Zn0.4375Mg0.5625Te/Hg0.4375Zn0.5625Te on Hg0.4375Zn0.5625Te(001) was studied in HSE06 + spin-orbit coupling, where its conduction band offset of the second layer with respect to the first layer equals -0.987 eV, its valence band offset of the first layer with respect to the second layer equals -0.625 eV, its computed energy gap of the first layer equals 2.457 eV and its computed energy gap of the second layer equals 0.845 eV. triclinic Cd2Mg3ZnS2Se4 [P1, No. 1] was studied in r²SCAN+D4, where its volume equals 25.0 Å³/atom. orthorhombic Ag4Bi2O5 [Pnna, No. 52] (300 K) was studied in r²SCAN, where its frequency ω at which the normalized cumulative κL of 100 nm grains reaches 50% equals 30 cm^-1 and its frequency ω at which the normalized cumulative κL of 100 nm grains reaches 90% equals 314 cm^-1. A (11-1) slab of monoclinic K4ZnOS2 [P2_1/c, No. 14] was studied in r²SCAN, where its E_surf equals 0.26 J/m². Within r²SCAN, orthorhombic YMnAl3 [Pnma, No. 62] is found to have a formation energy of -0.36 eV per atom. Within r²SCAN+rVV10, rhombohedral TlIn2NpBr6 [R3, No. 146] is found to have a convex hull distance ΔE_hull of 81 meV per atom, an energy of cohesion of 3.35 eV per atom, a density of 5.35 g/cm^3 and a ΔEf with SOC of -1.156 eV per atom. orthorhombic BaBiO(BO3) [Pnma, No. 62] was studied in r²SCAN shifted to the HSE06 gap, where its n(0) equals 1.95, its electronic dielectric constant equals 3.80, its index of refraction n for 589 nm light equals 1.99, its Δn (long-wavelength limit) equals 0.100, its birefringence at 589 nm equals 0.113 and its constringence equals 32. HgP2 [P43212] was studied in r²SCAN, where its energy of cohesion equals 2.42 eV per atom, its density equals 6.31 g/cm^3 and its ΔEf with SOC equals -0.034 eV per atom. tetragonal Ba2MnUTe6 [I4/m, No. 87] was studied in r²SCAN+rVV10, where its shortest Mn–Te bond length equals 2.69 Å, its shortest U–Te bond length equals 2.94 Å and its shortest Ba–Te bond length equals 3.53 Å. Within r²SCAN, Mg4WRh5 [P4/mmm] is found to have a real part ε1 of the complex permittivity for 633 nm light of -5.9 and an imaginary part of the dielectric function at 633 nm of 16. rhombohedral Ba2AgO2I [R-3m, No. 166] was studied in r²SCAN, where its lowest Γ-point phonon frequency excluding acoustic modes (imaginary reported as negative) equals 40.52 cm^-1, its κl,avg (300 K) equals 3.686 W/(m·K), its κ_lat ⊥ c at 300 K equals 3.832 W/(m·K), its c-axis κ_lat at 300 K equals 3.395 W/(m·K) and its lattice thermal conductivity (κxx + κyy + κzz)/3 at 300 K with one isotope per element equals 3.700 W/(m·K). Within r²SCAN + spin-orbit coupling, holes in hexagonal ZrBeSi [P6_3/mmc, No. 194] (remark: The undoped crystal's own electrons and holes change the coefficient by 10 μV/K or more up to 10²¹ per cm³ at 300 K, up to 10²¹ at 600 K and up to 10²¹ at 900 K, and the second set's often at heavier doping and lower temperature too. Those values, of which some even have their sign reversed, hang on the overlap, and on giving electrons and holes the same relaxation time. HSE06 gives these bands no gap) is found to have a Seebeck coefficient α for a doping density of 1e+18/cm³ at 300 K of -15 uV/K, a Seebeck coefficient α for a doping density of 1e+19/cm³ at 300 K of -15 uV/K, a Seebeck coefficient α for a doping density of 1e+20/cm³ at 300 K of -12 uV/K and a Seebeck coefficient α for a doping density of 1e+21/cm³ at 300 K of 31 uV/K.